Simulation summary

We ran SG4 on AlB2 in P6/mmm (-1.2% uniaxial strain along [11-20]) and found that its electronic density of states near the Fermi level (within about 0.2 eV) is 0.123 states/eV per atom, its E(ε) − E(0) is 2.289 meV/atom and its uniaxial stress (+ tensile, − compressive) is -7.180 GPa.
We ran DFT (r2SCAN) on triclinic RuY$_7$O$_{12}$ in P1 (middle pair) (remark: doubtful: the cells may differ in a second way, such as a distortion that only some of them made, so their differences needn't come from the stated change) and found that its E$_{int}$ of the pair (< 0 for attraction) is -0.121 eV.
When TlCr2HfO8 in P2/c is calculated with r²SCAN+U, the minimum chromium–oxygen bond distance d$_{min}$ is 1.60 Å, the minimum hafnium–oxygen bond distance d$_{min}$ is 2.05 Å and the minimum thallium–oxygen bond distance d$_{min}$ is 2.87 Å.
We ran DFT (r2SCAN) on AlN(0001) covered by TiSe and found that its γ$_{int}$ is 1.61 J/m².
When Ga2Al3As4Sb in Imm2 is calculated with GFN1-xTB (tight binding), the mean atomic volume is 23.4 Å^3/atom.
We ran DFT (r2SCAN) on PdSc6Se3S2 in C2/m and found that its minimum scandium–sulfur bond distance d$_{min}$ is 2.59 Å, its minimum palladium–scandium bond distance d$_{min}$ is 2.63 Å and its minimum scandium–selenium bond distance d$_{min}$ is 2.70 Å.
We ran r²SCAN+rVV10 on PuNa2KBr6 in R3, #146 and found that its m(Pu) is 4.81 Bohr magnetons.
When interstitial W (W$_{\mathrm{i}}$) in wurtzite AlN is calculated with DD-RSH-CAM (remark: further charges may be stable), the (+2/+1) CTL above the VBM is 3.59 eV, the (+2/+1) CTL below the CBM is 2.88 eV, the (+1/0) CTL above the VBM is 4.50 eV and the (+1/0) CTL below the CBM is 1.97 eV.
When monoclinic Rb$_6$I$_2$BrCl$_3$ in C2/m is calculated with r²SCAN+rVV10, the number of electrons in occupied 3p states per Cl atom is 5.8 and the chlorine 3p band centre (filled states only, valence band top at zero) is -1.46 eV.
When tetragonal K$_4$TeO$_5$ in I4 is calculated with DFT (r2SCAN), the computed bandgap energy is 2.34 eV.
When V on Y's site in YBiSe3 in P21/m is calculated with r²SCAN+rVV10 with HSE06 band edges, the ZPL (e⁻ capture at q = 0) is 0.97 eV, the reorganisation energy λ for electron capture by a centre of charge 0 is 0.31 eV, the mean energy of the phonons coupled to electron capture by a center of charge 0 is 20 meV, the Huang–Rhys factor (lower bound) for electron capture in the 0 charge state is 15.9, the classical activation energy for non-radiative electron capture by a centre of charge 0 is 0.35 eV and the luminescence band maximum for radiative capture of an electron by the defect with charge 0 is 0.66 eV.
We ran r²SCAN+rVV10 with HSE06 band edges on interstitial Li (Li$_{\mathrm{i}}$) in triclinic AuSeO$_3$Cl in P$\bar{1}$ (remark: further charges may be stable) and found that its no. of unpaired e⁻ (charge +1) is 0.00 and its no. of unpaired e⁻ (charge 0) is 1.
When rhombohedral Li$_7$NaO$_4$ in R$\bar{3}$m is calculated with DFT (r2SCAN), the mean atomic volume is 8.8 Å^3/atom.
We ran DFT (r2SCAN) on the AuCu3-type Pd$_3$Y(1 0 0) surface (terminated by 2 Pd, with YPd beneath) and found that its vacuum work function is 4.82 eV.
When K2PdAs2 in Cmcm is calculated with HSE06 + SOC, the intrinsic electrical conductivity in the a direction divided by the relaxation time at 900 K is 0.0041 ×10¹⁸ per Ω m s, the σ$_b$/τ (undoped, 900 K) is 0.00046 ×10¹⁸ per Ω m s and the intrinsic electrical conductivity in the c direction divided by the relaxation time at 900 K is 0.0035 ×10¹⁸ per Ω m s.
When monoclinic Pt$_4$BaGe in C2/m is calculated with DFT (r2SCAN), the V$_{zz}$ at the Ba nucleus is -6.95 ×10²¹ V/m², the electric field gradient asymmetry η at the barium nucleus is 0.57, the modulus of the barium nuclear quadrupole coupling e²Qq/h is 39.7 MHz, the highest-frequency Ba NQR line is 20.9 MHz, the V$_{zz}$ at the Ge nucleus is -8.04 ×10²¹ V/m² and the electric field gradient asymmetry η at the germanium nucleus is 0.87.
We ran DFT (r2SCAN) on NbVRh in Imma and found that its V$_{zz}$ at the Nb nucleus is 1.05 ×10²¹ V/m², its electric field gradient asymmetry η at the niobium nucleus is 0.43, its modulus of the niobium nuclear quadrupole coupling e²Qq/h is 8.11 MHz, its highest-frequency Nb NQR line is 1.33 MHz, its V$_{zz}$ at the V nucleus is -1.27 ×10²¹ V/m² and its electric field gradient asymmetry η at the vanadium nucleus is 0.90.
We ran r²SCAN+rVV10 on monoclinic CrNaGeS$_3$ in P2$_1$/m and found that its electron effective mass m$_e$* along the b direction is 0.90 m₀, its effective mass m$_n$* for electrons 5° away from [10$\bar{1}$] is 4.0 m₀ and its electron effective mass at 23° from the normal to the bc plane is 8.6 m₀.
We ran r²SCAN + SOC on electrons in Na3Ir(NO2)6 in R-3m (remark: The electrons are so heavy that they may hop rather than move in bands, which the calculation assumes) and found that its thermopower at 900 K for a doping level of 1e+18 cm⁻³ is -824 uV/K, its thermopower at 900 K for a doping level of 1e+19 cm⁻³ is -625 uV/K, its thermopower at 900 K for a doping level of 1e+20 cm⁻³ is -426 uV/K and its thermopower at 900 K for a doping level of 1e+21 cm⁻³ is -225 uV/K.
We ran DFT (r2SCAN) on monoclinic WRu$_2$O$_6$ in P2$_1$/c and found that its largest atomic magnetic moment is 0.80 Bohr magnetons, its saturation magnetisation μ_0M_s is 0.24 T, its absolute DOS spin polarization at E$_F$ is 97 % and its lowest energy among non-FM spin configurations, referenced to FM is 6 meV per magnetic atom.
When tetragonal RuMnTaZr in P4mm is calculated with DFT (r2SCAN), the intensity reflection coefficient at 450 nm is 58 %, the intensity reflection coefficient at 550 nm is 56 %, the intensity reflection coefficient at 633 nm is 54 % and the intensity reflection coefficient at 650 nm is 54 %.
When the hexagonal Ga$_2$Li(0001) surface in P6$_2$22 is calculated with DFT (r2SCAN), the vacuum work function is 3.72 eV.
When tetragonal Ru$_2$SrB$_2$ in I4/mmm is calculated with DFT (r2SCAN), the phonon energy ħω below which 50% of the resistivity ρ(77 K) arises is 12 meV.
When hexagonal AgBaP in P$\bar{6}$m2 is calculated with r²SCAN+rVV10, the V$_{zz}$ at the P nucleus is -4.28 ×10²¹ V/m² and the electric field gradient asymmetry η at the phosphorus nucleus is 0.00.